Computed values

According to r2SCAN with HSE06 band edges, the Va_Bi defect in SrBiO2Br (Cmcm, orthorhombic) has a number of unpaired electrons in the +2 charge state of 1, a number of unpaired electrons in the +1 charge state of 0.00, a number of unpaired electrons in the 0 charge state of 1, a number of unpaired electrons in the -1 charge state of 0.00, a number of unpaired electrons in the -2 charge state of 1 and a number of unpaired electrons in the -3 charge state of 0.00.
According to r2SCAN+rVV10, La6CBi2 (Fm-3m, cubic) has a real relative permittivity (n² − k²) at 633 nm of 1.3 and an imaginary relative permittivity (2nk) at 633 nm of 10.
According to PBEsol, B2NP (Pmn21) has a lowest optical phonon frequency at Γ (imaginary shown as negative) of 206.1 1/cm.
At the r2SCAN+rVV10 level, Ca2Sc2Sb2P (I4/mmm, tetragonal) shows an average Bader charge of Ca of 1.42 e, an average Bader charge of Sc of 1.55 e, an average Bader charge of Sb of -1.93 e and an average Bader charge of P of -2.07 e.
According to r²SCAN, BaLa2Ta2N6 (I4/mmm, tetragonal) has a G of 72.8 GPa, an E of 185 GPa, a Poisson's coefficient ν of 0.27, a density of 8.05 g/cm3, a bulk modulus under hydrostatic loading of 134 GPa and an elastic anisotropy (universal index) of 0.52.
At the r²SCAN level, Ga2Mg5Bi (I4/mmm) (+1.6% biaxial strain in the (001) plane) shows a strain perpendicular to the (001) plane of -1.305 %.
According to HSE06, K2Ce2VS6 (C2/m) has a calculated electronic band gap of 0.26 eV.
According to r²SCAN, LiScC (F-43m, cubic) has a formation energy per atom of -0.37 eV/atom.
According to HSE06, RbTlCu2Ge2S6 (P4cc, tetragonal) has a V/N of 26.0 Å³ per atom.
According to HSE06, Pb3Sn3Se2Te4 (C2/m) has a calculated lowest direct bandgap of 0.361 eV.
At the r2SCAN+rVV10 level, ordered WSe0.5S1.5 (Pm, monoclinic) shows a 44 component of the elastic stiffness tensor in Voigt notation of 14.9 GPa, a 55 component of the elastic stiffness tensor in Voigt notation of 15.1 GPa, a 66 component of the elastic stiffness tensor in Voigt notation of 93.2 GPa, a 15 component of the elastic stiffness tensor in Voigt notation of 3.8 GPa, a 25 component of the elastic stiffness tensor in Voigt notation of -3.7 GPa and a 35 component of the elastic stiffness tensor in Voigt notation of 0.1 GPa.
At the r2SCAN+rVV10 with HSE06 band edges level, an antimony(0001) coating on tin monoxide (001) (litharge structure) shows a Schottky barrier to the conduction band of -0.101 eV.